Calculated properties

Within DFT-r2SCAN, HfRh3Al2 (P4/mmm) is found to have a single-crystal elastic constant C11 of 374 GPa, a single-crystal elastic constant C12 of 85.6 GPa, a single-crystal elastic constant C13 of 151 GPa, a single-crystal elastic constant C33 of 329 GPa, a single-crystal elastic constant C44 of 89.7 GPa and a single-crystal elastic constant C66 of 82.3 GPa.
Pd12Cu3Ga (P4/mmm) was studied in DFT-r2SCAN, where its reflectivity (450 nm) equals 62 %, its reflectivity (550 nm) equals 66 %, its reflectivity (633 nm) equals 69 % and its reflectivity (650 nm) equals 69 %.
Cu1 Ga2 Se4 (#111) was studied in DFT-r2SCAN, where its reflectivity (450 nm) equals 22 %, its reflectivity (550 nm) equals 17 %, its reflectivity (633 nm) equals 15 % and its reflectivity (650 nm) equals 14 %.
the a-Ta₂Zr₂O₉/Ge interface was studied in DFT-r2SCAN (remark: a learned potential made the glass; this method failed its lab check), where its insulator mass density ρ equals 6.254 g cm⁻³ and its electronic dielectric constant of the gate insulator equals 4.120.
Within DFT-r2SCAN, Cu4 Hf1 Se4 (#121) (remark: signs depend on the cell's orientation) is found to have a r63 of 1.97 pm/V and a r41 of 1.68 pm/V.
C1 Sn2 (#4) was studied in DFT-r2SCAN, where its magnetization M equals 0.00 μ_B/atom.
La1 Ru1 Y2 (#63) was studied in DFT-r2SCAN, where its ρ × λ (worst axis) equals 27.8 ×10⁻¹⁶ Ω m² and its current spin polarisation P equals 5 %.
monoclinic Ba₂Bi₂O₅(101̄) with a rhombohedral Bi₂Te₃(0001) overlayer was studied in r2SCAN+rVV10, where its work per unit area to separate the interface into two free surfaces equals 0.291 J/m², its shortest distance across the interface equals 3.07 Å and its dipole potential step across the interface equals 0.418 eV.
Al1 Ba2 S5 Sb1 (#62) was studied in r2SCAN+rVV10 shifted to the HSE06 gap, where its direct absorption onset at α = 1 μm⁻¹ equals 3.52 eV, its computed absorption onset energy minus bandgap equals 0.22 eV, its direct absorption onset at α = 10 μm⁻¹ equals 3.68 eV, its absorption coefficient at 589 nm from direct transitions equals 0.00 per μm and its ideal solar conversion efficiency of a 0.5 micron thick PV cell without phonon-assisted absorption equals 1.1 %.
Within r2SCAN+rVV10 shifted to the HSE06 gap, Cs1 S4 Sb2 (#2) is found to have a computed absorption onset energy minus bandgap of 0.51 eV, a direct absorption onset at α = 10 μm⁻¹ of 2.74 eV, an absorption coefficient at 589 nm from direct transitions of 0.00 per μm and an ideal solar conversion efficiency of a 0.5 micron thick PV cell without phonon-assisted absorption of 11.0 %.
Within DFT-r2SCAN, Co1 Cs1 Os1 P2 (#119) is found to have a DOS(EF) of 0.30 per eV per atom.
Within PET-MAD-S 1.6 (machine-learned potential), C2 N1 Y6 (#12) is found to have a V/N of 22.6 A^3/atom.
Ga1 I4 In2 Na1 (#10) (uniaxial [001] strain of +1.5%, laterally clamped) was studied in DFT-PBEsol (remark: without LO-TO splitting), where its top zone-centre optical mode equals 128 cm⁻¹.
Within r2SCAN+U+rVV10, Au1 Cl6 Cu1 Rb1 (#1) is found to have a ΔE_hull of 84 meV per atom, a density of 3.78 g cm⁻³ and a heat of formation with spin-orbit effects included of -0.913 eV/atom.
Within DFT-r2SCAN, Sr2Pt3AgSb4 (P-4m2) is found to have an electron occupation of the 5p subshell per antimony atom of 3.7 and a DOS-weighted average of E − EF over occupied Sb 5p states of -3.58 eV.
Within r2SCAN with HSE06 band edges, S_As in As1 Au1 Ge1 (#5) (growth conditions most conducive to defect formation) is found to have a defect formation energy at the valence band maximum (q = +1) of 0.28 eV, a defect formation energy at the valence band maximum (q = 0) of 0.73 eV and a defect formation energy at the valence band maximum (q = -1) of 1.53 eV.